Simulation summary

cubic PtSbS (P2₁3), (100)-oriented surface, terminated by SbS over Pt by r2SCAN => surface energy γ 0.37 J/m²
monoclinic Au₂SeCl₆ (C2/c) by r2SCAN+rVV10 => convex hull distance ΔE_hull 71 meV per atom, cohesive energy 2.40 eV per atom, density 4.87 g/cm3, formation enthalpy with spin-orbit coupling -0.366 eV per atom
rhombohedral BiScO₃ (R3̄), at 300 K by r2SCAN => grain-interior phonon thermal conductivity parallel to a at 100 nm grain size 2.2 W/mK, lattice thermal conductivity κL of an individual 100 nm crystallite along the b axis 2.2 W/mK, phonon thermal conductivity in the c direction inside one 100 nm grain 1.9 W/mK
hexagonal LaNi₄Al₆ (P6̄m2) by r2SCAN => G-modulus 64.7 GPa, elastic modulus (E) 166 GPa, Poisson ratio 0.28, density 5.39 g/cm3, modulus of hydrostatic compression 126 GPa, universal anisotropy index A^U 0.07
La2TeSeCl2 (Pmm2) by r2SCAN => calculated VBM–CBM gap 2.49 eV
orthorhombic Ag₃PS₄ (Pmn2₁), valence-band holes by r2SCAN+SOC => maximum PF/τ at 300 K 4.9 ×10¹⁰ W/(m K² s), maximum PF/τ at 600 K 12 ×10¹⁰ W/(m K² s), maximum PF/τ at 900 K 18 ×10¹⁰ W/(m K² s)
orthorhombic Ti₂VO₄ (Fdd2) by HSE06 => magnetization M 0.71 μ_B/atom
trigonal CaCo₂P₂ (P3̄m1) by HSE06 => calculated VBM–CBM gap 0.00 eV
orthorhombic ordered Ba₁.₅Sr₀.₅Ge (Ibam) by HSE06+SOC => intrinsic Seebeck coefficient at 300 K with DOS scattering -351 μV K⁻¹, intrinsic Seebeck coefficient at 600 K with DOS scattering -206 μV K⁻¹, intrinsic Seebeck coefficient at 900 K with DOS scattering -141 μV K⁻¹
a-C:H (50 at.% C and 50 at.% H, density 2.273 g/cm³) by r2SCAN+rVV10 (remark: a learned potential made the glass; the glass is under strong stress) => specific heat capacity in the harmonic approximation at 500 K 1.69 J/(g K), specific heat capacity in the harmonic approximation at 600 K 2.00 J/(g K)
YF3 (Pnma), Pd migration by the interstitial mechanism, orthorhombic, charge 0 by r2SCAN => migration barrier Em in the [0 1 0] direction 0.55 eV, upper-bound migration barrier for 3D percolation 1.00 eV
monoclinic ZnGe₂O₅ (C2/c) by BLYP+D3(BJ) (remark: doubtful: it includes the strain energy of another functional's geometry) => ΔHf -1.51 eV per atom
tetragonal Zr₃Te₂ (I4/mmm) by rev-vdW-DF2 => average volume per atom 25.1 Å^3/atom
CsGdP4O12 (P21/c), at 300 K by r2SCAN => frequency below which phonons contribute 50% of κL in 100 nm grains 50 cm⁻¹, frequency below which phonons contribute 90% of κL in 100 nm grains 467 cm⁻¹
trigonal LiGaAs (P3̄m1) by HSE06 => calculated VBM–CBM gap 0.52 eV
trigonal PtAu₂ (P3̄m1) by HISS => frequency of the lowest Γ-point optical mode (negative values denote imaginary frequencies) 51.11 cm⁻¹